largely disordered LuNi on top of ZrO2, with 2 O/nm² at the interface by r2SCAN with HSE06 band edges (remark: a learned potential made the glass; doubtful) -> Schottky barrier to the valence band 4.373 eV
cubic strontium holmium rhenium oxide Sr2HoReO6 (Fm-3m) by DFT (r2SCAN) (remark: 4f levels left out) -> total DOS at the Fermi energy calculated with SOC 0.26 per eV per atom
tetragonal CeSiO4 (I4_1/amd), at T = 300 K by DFT (r2SCAN) -> cutoff frequency for 50% of the phonon heat transport 77 cm-1, cutoff frequency for 90% of the phonon heat transport 202 cm-1
MnFe5Co6 (C2/m), Cu substituting for Co (next to 6 Fe and 2 Mn), 1 in 12 by hybrid DFT (HSE06) (remark: doubtful: it includes the strain energy of another functional's geometry) -> substitutional energy 1.46 eV
tetragonal La-Mg-Co-Al compound LaMgCoAl2 (P4/mmm) by DFT (r2SCAN) -> magnetic moment 0.00 μ_B/atom
tetragonal Nb-Fe-Rh compound NbFeRh6 (P4/mmm) by DFT (r2SCAN) -> Im ε_inter at ħω = 3 eV 26, Im ε_inter at ħω = 5 eV 6.4
orthorhombic lead vanadium oxide PbV2O5 (Pmmn) by r2SCAN+U -> elastic shear modulus 41 GPa, elastic modulus (E) 100 GPa
tetragonal Pd-Pt compound PdPt2 (I4/mmm) by r2SCAN + SOC -> MAE density 0.98 MJ/m³, MCA energy 0.093 meV per magnetic atom, magnetic anisotropy field HK 10 T, dimensionless magnetic hardness (κ) 4.69, theoretical maximum energy product 11 kJ/m³, spin magnetisation 0.24 T